DFT results

crystal, symmetry, theory, M_tot [μB per formula unit]
Na3Li3MnCl8, R-3m, r²SCAN+U, 0.00